Calculated properties

LiEuSn (#187) | r²SCAN | shear modulus 29 GPa | Young's modulus 68 GPa